| compound | space group | theory | result |
|---|---|---|---|
| 1T-Gd$_{2}$CCl$_{2}$ | P$\bar{3}$m1 | r2SCAN+D3(BJ) | unit cell volume 111.7 Å³; number of atoms in the cell 5; volume per atom 22.33 Å³ |
| orthorhombic AcAlGeO$_{5}$ | Pbam | r2SCAN | unit cell volume 388.8 Å³; number of atoms in the cell 32 |
| orthorhombic BaFe$_{4}$S$_{5}$ | Imma | r2SCAN+rVV10 | unit cell volume (40 atoms) 840.4 Å³; volume per atom 21.01 Å³ |
| rhombohedral BaMg$_{2}$RhH$_{8}$ | R$\bar{3}$m | r2SCAN+rVV10 | unit cell volume (hexagonal axes, 36 atoms) 381.6 Å³; volume per atom 10.60 Å³ |
| orthorhombic MgZnSi$_{2}$P$_{4}$ | P222$_{1}$ | r2SCAN | unit cell volume 317.9 Å³; number of atoms in the cell 16 |
| cubic BaZn$_{3}$P$_{3}$ | Pm$\bar{3}$n | r2SCAN | unit cell volume (14 atoms) 299.7 Å³ |
| Tl3InP2Sb2 | C2 | r2SCAN | unit cell volume 506.7 Å³; number of formula units Z 2; volume per atom 31.67 Å³ |
| tetragonal ordered Mg$_{0.5}$Cd$_{0.5}$Se | I$\bar{4}$2d | HISS+SOC | unit cell volume (16 atoms) 436.2 Å³ |
| orthorhombic Ru$_{7}$Ir | Cmm2 | PET-MAD-S 1.6 (machine-learned potential) | unit cell volume 217.8 Å³; number of atoms in the cell 16 |
| orthorhombic ZrWTi$_{2}$O$_{8}$ | Pmmm | PBE | unit cell volume (Z = 1) 139.0 Å³ |
| RbSrAlF6 | F-43m | HSE06 | unit cell volume 605.2 Å³; number of atoms in the cell 36 |
| rhombohedral Pt$_{2}$Cu$_{3}$Al$_{2}$ | R3m | PET-OMAD-S (machine-learned potential) | unit cell volume (hexagonal axes) 283.6 Å³; number of atoms in the cell 21 |